Calculated properties

* Tm2OS2 [P21/c], (001) surface, ending in S over S and O, from the bulk band edges: r²SCAN (remark: 4f levels left out) surface ionization energy 6.48 eV
* AgTlSe [P4/nmm]: HSE theoretical smallest direct gap 1.432 eV
* Ca3Mn(SO4)2(OH)6·3H2O [P63/mmc]: r2SCAN + SOC orbital moments (spins along a, Mn) -0.015 μB
* Li(110) deposited on Hf3AlN(021): r2SCAN+rVV10 work of separation 1.98 J/m², shortest distance across 2.11 Å, contact potential -1.32 eV
* TaIr3Ba4O12 [R-3m], at 300 K: r²SCAN median free path (heat carriers) 21 nm, median speed (heat carriers) 2.3 km/s, median lifetime (heat carriers) 9.7 ps
* MgCu2Se2, (11-20) film, about 8 Å thick (on the ordered crystal's own axes), with S for the outermost Se: r²SCAN electron affinity 3.68 eV
* hexagonal Y2O2S: r²SCAN shear modulus 71 GPa, Young's modulus 179 GPa
* In2Ca3Si3O12 [Ia-3d], Al_Si defect: r2SCAN with HSE06 band edges (remark: further charges may be stable) emission width at 300 K (electron capture at charge 0) 0.75 eV
* Sr2ZnN2(001) with a cubic SrZrO3(100) overlayer: r2SCAN+rVV10 with HSE06 band edges valence offset (film less substrate) -1.35 eV, conduction offset (film less substrate) 1.87 eV
* beta-TiBa2O4, Ti_i defect: r2SCAN with HSE06 band edges emission width at 300 K (electron capture at charge +4) 0.62 eV
* SrCaMnGaO5 [C2]: r2SCAN+U mean phonon frequency (Sr) 147 cm-1, mean phonon frequency (Ca) 215 cm-1, mean phonon frequency (Mn) 280 cm-1, mean phonon frequency (Ga) 250 cm-1, mean phonon frequency (O) 405 cm-1
* Mo5VSi2 [P-4m2]: r²SCAN shear modulus 143 GPa, Young's modulus 362 GPa, Poisson ratio 0.27, density 8.54 g/cm³, hydrostatic bulk modulus 257 GPa, universal anisotropy index 0.13